DFT results

With PET-OMAD-S (machine-learned potential), we obtain for Na2AgBiS4 [P4/n] (P-4 ordering, 33% unlike pairs) a highest zone-centre vibration of the computed cell of 330.9 cm⁻¹. With r2SCAN meta-GGA, we obtain for Y2CoAl4Si2 [I4/mmm] a unscreened plasma energy of free electrons of 3.13 eV, a least unscreened plasma energy over polarisations of 1.67 eV, a lowest plasmon of 15.94 eV, a sunlight absorbed by an opaque piece of 51 %, a daylight through a 10 nm film of 27 % and a width of hyperbolic range of 0.13 eV. With r2SCAN meta-GGA, we obtain for YMg4Cu [Pmma] an electrons outside the atoms per formula unit of 0.36. With r2SCAN+rVV10, we obtain for Rb2Ge3P3 [C2/m] an electron density of states mass of 1.5 m_e, an effective density of conduction states at 300 K of 4.8e+19 per cm³, a distance to the next conduction band of 0.26 eV, a hole mass of 1.6 m_e, a hole density of states mass of 2.8 m_e and an effective density of valence states at 300 K of 1.2e+20 per cm³.